Calculated properties

With a dielectric-dependent hybrid + SOC, we obtain for β-Ga$_2$O$_3$/β-(Al$_x$Ga$_{1-x}$)$_2$O$_3$ (x = 0.375), pseudomorphic on β-Al$_{0.5}$In$_{0.25}$Ga$_{1.25}$O$_3$(001) (remark: this method failed a lab check: barrier for holes) a valence band offset ΔE$_v$ (positive if lower in β-Al$_{0.75}$Ga$_{1.25}$O$_3$) of 0.021 eV. Calculations on InP/Zn$_{0.875}$Mg$_{0.125}$S$_{0.3125}$Te$_{0.6875}$, pseudomorphic on InP(110) with HSE06 + SOC yield a valence band offset ΔE$_v$ (positive if lower in Zn$_{0.875}$Mg$_{0.125}$S$_{0.3125}$Te$_{0.6875}$) of -0.131 eV, a calculated energy gap of InP of 1.38 eV and a calculated energy gap of Zn$_{0.875}$Mg$_{0.125}$S$_{0.3125}$Te$_{0.6875}$ of 1.83 eV. Calculations on KNb$_x$Sb$_{1-x}$O$_3$ (x = 0.75)/PbHfO$_3$, pseudomorphic on BaTiO$_3$(001) with a dielectric-dependent hybrid + SOC yield a valence band offset ΔE$_v$ (positive if lower in PbHfO$_3$) of -0.947 eV, a calculated energy gap of KNb$_{0.75}$Sb$_{0.25}$O$_3$ of 3.181 eV and a calculated energy gap of PbHfO$_3$ of 3.055 eV. With HSE06 + SOC, we obtain for Al$_x$Ga$_{1-x}$N (x = 0.8125)/Al$_x$Ga$_{1-x}$N (x = 0.5625), pseudomorphic on AlN(0001) (remark: this method failed a lab check: barrier for holes) a valence band offset ΔE$_v$ (positive if lower in Al$_{0.5625}$Ga$_{0.4375}$N) of -0.271 eV. With a dielectric-dependent hybrid + SOC, we obtain for β-Ga2O3/β-Al0.75In0.25GaO3 on β-Al0.75In0.25GaO3(010) (remark: this method failed a lab check: barrier for holes) a valence band offset ΔE$_v$ (positive if lower in β-Al$_{0.75}$In$_{0.25}$GaO$_3$) of -0.0204 eV. With HSE06 + SOC, we obtain for In$_{0.75}$Ga$_{0.25}$As$_{0.5625}$P$_{0.4375}$/In$_{0.5}$Al$_{0.5}$As$_{0.3125}$P$_{0.6875}$, pseudomorphic on InP(001) a valence band offset ΔE$_v$ (positive if lower in In$_{0.5}$Al$_{0.5}$As$_{0.3125}$P$_{0.6875}$) of 0.275 eV and a calculated energy gap of In$_{0.75}$Ga$_{0.25}$As$_{0.5625}$P$_{0.4375}$ of 0.894 eV. Calculations on In$_x$Al$_{1-x}$As (x = 0.1875)/Ge, pseudomorphic on Ge(110) with HSE06 + SOC yield a valence band offset ΔE$_v$ (positive if lower in Ge) of -0.977 eV, a calculated energy gap of In$_{0.1875}$Al$_{0.8125}$As of 1.777 eV and a calculated energy gap of Ge of 0.716 eV. With a dielectric-dependent hybrid + SOC, we obtain for β-Al1.5In0.25Ga0.25O3/β-AlIn0.25Ga0.75O3 on β-Al1.5In0.25Ga0.25O3(001) (remark: this method failed a lab check: barrier for holes) a valence band offset ΔE$_v$ (positive if lower in β-AlIn$_{0.25}$Ga$_{0.75}$O$_3$) of -0.154 eV.